First-principles data

- phenacite-type trigermanium tetranitride: DFT-PBE unit cell volume (14 atoms) 178.2 Å³
- NbRuRhAl (P4mm): PET-OMat-S (machine-learned potential) unit cell volume (4 atoms) 59.53 Å³, volume per atom 14.88 Å³
- BaNiF4 (Cmc21): r2SCAN+rVV10 unit cell volume 339.1 Å³, number of atoms in the cell 24
- InB$_{3}$N$_{2}$As$_{2}$ (R3m): DFT-PBEsol unit cell volume (hexagonal axes, 24 atoms) 294.7 Å³, volume per atom 12.28 Å³
- rock-salt zirconium(IV) carbide (Fm$\bar{3}$m): DFT-r2SCAN unit cell volume (8 atoms) 104.3 Å³, volume per atom 13.04 Å³
- MnGeO$_{4}$ (Cmmm): r2SCAN+U unit cell volume 111.6 Å³, number of formula units Z 2
- strontium tin sulfide Sr$_{6}$SnS$_{8}$ (Fm$\bar{3}$m): PET-MAD-S 1.6 (machine-learned potential) unit cell volume 1710 Å³, number of atoms in the cell 60
- cobalt platinum silicide CoPtSi$_{4}$ (P4/mmm): DFT-PBEsol unit cell volume (Z = 1) 84.53 Å³, volume per atom 14.09 Å³
- indium monoantimonide-I: DFT-PBEsol unit cell volume 274.3 Å³, number of atoms in the cell 8
- barium ruthenium iron sulfide Ba$_{3}$RuFe$_{2}$S$_{9}$ (P$\bar{3}$m1): DFT-PBEsol unit cell volume (15 atoms) 303.8 Å³
- Zr$_{3}$GeO$_{8}$ (Pmmm): DFT-PBEsol unit cell volume 143.9 Å³, number of atoms in the cell 12, volume per atom 11.99 Å³
- W-Nb compound WNb (Cmmm): DFT-PBE unit cell volume (4 atoms) 67.56 Å³, volume per atom 16.89 Å³
- Co (Im-3m): DFT-PBE unit cell volume (2 atoms) 22.12 Å³, volume per atom 11.06 Å³
- Li-Pt-Mg compound LiPt$_{6}$Mg (P4/mmm): DFT-PBEsol unit cell volume 115.6 Å³, number of formula units Z 1, volume per atom 14.45 Å³
- BaIrSi (P4/nmm): DFT-PBE unit cell volume (Z = 2) 170.4 Å³
- tungsten ruthenium iridium oxide W$_{2}$RuIrO$_{8}$ (Cmm2): DFT-r2SCAN unit cell volume 265.9 Å³, number of formula units Z 2